First-principles data

Task: estimate the r²SCAN result for BiCd$_{3}$GaO$_{6}$ [R3m, #160].
Answer: electron DOS effective mass 0.35 m_0, 300 K effective density of conduction-band states N$_{C}$ 5.3e+18 cm⁻³, energy separation to the next conduction band 0.85 eV, m$_{h}$* 2.1 m_0, valence-band density-of-states effective mass 4.1 m_0 and effective density of states at the valence band edge at 300 K 2.1e+20 cm⁻³

Q: What does r²SCAN+rVV10 give for Mg$_{2}$Sn$_{2}$AsP$_{3}$ [C2, #5]?
A: The calculated minimum direct band gap is 1.57 eV and the calculated band gap with SOC is 1.55 eV.

Q: What does r²SCAN+rVV10 give for P4/mmm NbRu(110) on P63/mmc Ti2AlC(0001)?
A: The W$_{sep}$ is 5.02 J m⁻², the shortest film–substrate distance is 2.72 Å and the work function difference (NbRu minus Ti$_{2}$AlC) is -0.28 eV.

Q: What does r²SCAN with HSE06 band edges give for Ca on La's site in La2MgNiO6 [R-3] (in the growth that favours it most)?
A: The formation energy at the VBM for charge state -1 is 2.46 eV.